First-principles data

Calculations on C6H3B3F9K3 (P-1) with r2SCAN+rVV10 yield a single-crystal elastic constant C24 of 8.8 GPa, a single-crystal elastic constant C25 of 0.0 GPa, a single-crystal elastic constant C26 of -1.2 GPa, a single-crystal elastic constant C34 of 6.3 GPa, a single-crystal elastic constant C35 of -1.6 GPa and a single-crystal elastic constant C36 of -5.4 GPa.
With r²SCAN, we obtain for MgNi2Ga2 (P-3m1) a single-crystal elastic constant C11 of 179 GPa, a single-crystal elastic constant C12 of 65.2 GPa, a single-crystal elastic constant C13 of 66.1 GPa, a single-crystal elastic constant C33 of 302 GPa, a single-crystal elastic constant C44 of 37.2 GPa and a single-crystal elastic constant C14 of 0.3 GPa.
Calculations on SrPtCu (Imma) with r²SCAN yield a single-crystal elastic constant C11 of 138 GPa, a single-crystal elastic constant C12 of 58.9 GPa, a single-crystal elastic constant C13 of 80.3 GPa, a single-crystal elastic constant C22 of 172 GPa, a single-crystal elastic constant C23 of 65.7 GPa and a single-crystal elastic constant C33 of 136 GPa.
With r²SCAN, we obtain for ZnSnAsP (I2_12_12_1) a single-crystal elastic constant C11 of 101 GPa, a single-crystal elastic constant C12 of 50.5 GPa, a single-crystal elastic constant C13 of 50.0 GPa, a single-crystal elastic constant C22 of 103 GPa, a single-crystal elastic constant C23 of 49.8 GPa and a single-crystal elastic constant C33 of 105 GPa.
Calculations on HfPt4Cu3 (I4/mmm) with r²SCAN yield a single-crystal elastic constant C11 of 278 GPa, a single-crystal elastic constant C12 of 172 GPa, a single-crystal elastic constant C13 of 183 GPa, a single-crystal elastic constant C33 of 254 GPa, a single-crystal elastic constant C44 of 89.6 GPa and a single-crystal elastic constant C66 of 109 GPa.
With r2SCAN+U, we obtain for Sr(VO)2(PO4)2·4H2O (Cc) a single-crystal elastic constant C46 of 1.4 GPa.
Calculations on TiMnIr2 (P4/mmm) with r²SCAN yield a single-crystal elastic constant C11 of 332 GPa, a single-crystal elastic constant C12 of 148 GPa, a single-crystal elastic constant C13 of 206 GPa, a single-crystal elastic constant C33 of 340 GPa, a single-crystal elastic constant C44 of 139 GPa and a single-crystal elastic constant C66 of 169 GPa.
Calculations on ZrNi3Si2 (C2/m) with r²SCAN yield a single-crystal elastic constant C46 of 9.6 GPa.
Calculations on LaPd4Cu (Cmmm) with r²SCAN yield a single-crystal elastic constant C11 of 192 GPa, a single-crystal elastic constant C12 of 112 GPa, a single-crystal elastic constant C13 of 95.0 GPa, a single-crystal elastic constant C22 of 196 GPa, a single-crystal elastic constant C23 of 89.4 GPa and a single-crystal elastic constant C33 of 229 GPa.
Calculations on praseodymium metaphosphate (C222_1) with r²SCAN yield a single-crystal elastic constant C11 of 174 GPa, a single-crystal elastic constant C12 of 67.6 GPa, a single-crystal elastic constant C13 of 29.5 GPa, a single-crystal elastic constant C22 of 156 GPa, a single-crystal elastic constant C23 of 12.5 GPa and a single-crystal elastic constant C33 of 131 GPa.
Calculations on SrMg2RhGa (P4/mmm) with r²SCAN yield a single-crystal elastic constant C11 of 133 GPa, a single-crystal elastic constant C12 of 8.9 GPa, a single-crystal elastic constant C13 of 12.6 GPa, a single-crystal elastic constant C33 of 183 GPa, a single-crystal elastic constant C44 of 11.7 GPa and a single-crystal elastic constant C66 of 8.1 GPa.
With r2SCAN+rVV10, we obtain for SrAlSb (Pnma) a single-crystal elastic constant C11 of 60.3 GPa, a single-crystal elastic constant C12 of 20.9 GPa, a single-crystal elastic constant C13 of 32.7 GPa, a single-crystal elastic constant C22 of 81.6 GPa, a single-crystal elastic constant C23 of 28.3 GPa and a single-crystal elastic constant C33 of 72.6 GPa.
Calculations on BaAgF4 (C2/c) with r²SCAN yield a single-crystal elastic constant C11 of 24.6 GPa, a single-crystal elastic constant C12 of 24.2 GPa, a single-crystal elastic constant C13 of 27.8 GPa, a single-crystal elastic constant C22 of 66.3 GPa, a single-crystal elastic constant C23 of 38.4 GPa and a single-crystal elastic constant C33 of 66.9 GPa.
With r2SCAN+rVV10, we obtain for SnN2F4 (P-1) a single-crystal elastic constant C45 of 1.1 GPa, a single-crystal elastic constant C46 of 0.1 GPa and a single-crystal elastic constant C56 of -1.2 GPa.
With r2SCAN+rVV10, we obtain for BaSrAs4 (Pm) a single-crystal elastic constant C44 of 32.2 GPa, a single-crystal elastic constant C55 of 19.2 GPa, a single-crystal elastic constant C66 of 34.2 GPa, a single-crystal elastic constant C15 of -9.5 GPa, a single-crystal elastic constant C25 of 12.4 GPa and a single-crystal elastic constant C35 of -6.3 GPa.
Calculations on Rb2Pt3S4 (Fmmm) with r2SCAN+rVV10 yield a single-crystal elastic constant C11 of 72.5 GPa, a single-crystal elastic constant C12 of 47.4 GPa, a single-crystal elastic constant C13 of 13.4 GPa, a single-crystal elastic constant C22 of 76.2 GPa, a single-crystal elastic constant C23 of 20.7 GPa and a single-crystal elastic constant C33 of 33.2 GPa.
With r²SCAN, we obtain for FeNi4Al5 (P4/mmm) a single-crystal elastic constant C11 of 224 GPa, a single-crystal elastic constant C12 of 133 GPa, a single-crystal elastic constant C13 of 133 GPa, a single-crystal elastic constant C33 of 194 GPa, a single-crystal elastic constant C44 of 132 GPa and a single-crystal elastic constant C66 of 126 GPa.
With r²SCAN, we obtain for MnFeCo6 (Amm2) a single-crystal elastic constant C44 of 149 GPa, a single-crystal elastic constant C55 of 65.7 GPa and a single-crystal elastic constant C66 of 151 GPa.
Calculations on BaMg2Zn (Cmcm) with r²SCAN yield a single-crystal elastic constant C44 of 13.6 GPa, a single-crystal elastic constant C55 of 29.4 GPa and a single-crystal elastic constant C66 of 20.7 GPa.
Calculations on La2Au2Zn3 (C2/m) with r²SCAN yield a single-crystal elastic constant C46 of -10.7 GPa.
With r²SCAN, we obtain for ScIrCuSi2 (I-4m2) a single-crystal elastic constant C11 of 221 GPa, a single-crystal elastic constant C12 of 92.2 GPa, a single-crystal elastic constant C13 of 145 GPa, a single-crystal elastic constant C33 of 272 GPa, a single-crystal elastic constant C44 of 66.6 GPa and a single-crystal elastic constant C66 of 39.0 GPa.
With r²SCAN, we obtain for Y4Zr3O12 (P-1) a single-crystal elastic constant C24 of 7.1 GPa, a single-crystal elastic constant C25 of -7.5 GPa, a single-crystal elastic constant C26 of 2.8 GPa, a single-crystal elastic constant C34 of 18.5 GPa, a single-crystal elastic constant C35 of -4.1 GPa and a single-crystal elastic constant C36 of -7.3 GPa.
With r²SCAN, we obtain for Ni3Pt4Al2 (C2/m) a single-crystal elastic constant C46 of -6.7 GPa.
Calculations on Zr4VNi4P4 (I4/m) with r²SCAN yield a single-crystal elastic constant C16 of 3.5 GPa.
With r²SCAN, we obtain for Mg4AgAu3 (R-3m) a single-crystal elastic constant C11 of 147 GPa, a single-crystal elastic constant C12 of 63.7 GPa, a single-crystal elastic constant C13 of 47.8 GPa, a single-crystal elastic constant C33 of 159 GPa, a single-crystal elastic constant C44 of 27.8 GPa and a single-crystal elastic constant C14 of -19.1 GPa.